Computed values

With HSE06, we obtain for the (100) face of arsenic pentasulfide (Fdd2, orthorhombic) (S (out of AsS) termination above As (out of AsS) and S, from the bulk band edges) a surface electron affinity of 3.46 eV.
With HSE12+SOC, we obtain for the (11-20) face of Ge5S2Se2Te (R3m, rhombohedral) (5.9 Å slab) a surface electron affinity of 4.00 eV.
Calculations on the (100) face of LaZnSbO (P4/nmm, tetragonal) (LaZnSbO termination above LaZnSbO, from the bulk band edges) with r2SCAN yield a surface electron affinity of 3.14 eV.
With TASK, we obtain for the (001) face of SiN2 (Pa-3, cubic) (11.1 Å slab) a surface electron affinity of 1.03 eV.
With HSE06, we obtain for the (010) surface of La5Gd3O12 (P1) (ending in LaO2 over La2O2, from the bulk band edges) a surface electron affinity of 0.12 eV.
Calculations on the (201) face of In2GeSe4 (C2/m, monoclinic) (Se termination above Se and In, from the bulk band edges) with HSE06 yield a surface electron affinity of 4.59 eV.
With HSE06, we obtain for the (001) face of MgCd4Te5 (I-4m2, tetragonal) (a half-occupied layer of Cd termination above Te, Cd, Te and Mg, from the bulk band edges) a surface electron affinity of 3.74 eV.
With HSE06, we obtain for the (001) face of AlPSe4 (P-42c, tetragonal) (2 Se termination above AlP, from the bulk band edges) a surface electron affinity of 3.79 eV.
Calculations on the (210) face of rocksalt lead selenide (Fm-3m, cubic) (a half-occupied layer of PbSe termination above PbSe, from the bulk band edges) with r2SCAN+rVV10 yield a surface electron affinity of 3.94 eV. Measurements on PbSe (Fm-3m) find a surface electron affinity of 4.2 eV.
Calculations on the (010) face of SiSeS (Ima2, orthorhombic) (Se termination above S, from the bulk band edges) with r2SCAN+rVV10 yield a surface electron affinity of 3.54 eV.
With PBEsol, we obtain for the (110) surface of Cs2TlRuF6 (Fm-3m) (6.5 Å film) a surface electron affinity of 3.35 eV.
With HSE06, we obtain for the (130) face of Ba2ZnBi2 (Ibam, orthorhombic) (Ba termination above Bi and BaBi, from the bulk band edges) a surface electron affinity of 2.24 eV.
Calculations on a nanosheet of manganese disulfide with r2SCAN yield an electron affinity of 5.40 eV.
Calculations on the (010) face of InAlN2 (Pna21, orthorhombic) (N termination above InAl, from the bulk band edges) with HSE06 yield a surface electron affinity of 3.59 eV.
Calculations on a nanosheet of 1T-SnSSe (5-layer-thick film) with LDA (remark: doubtful) yield a surface electron affinity of 6.37 eV.
Calculations on the (100) surface of MgCdS2 (P-4m2) (ending in MgS over CdS, from the bulk band edges) with HSE06 yield a surface electron affinity of 3.59 eV.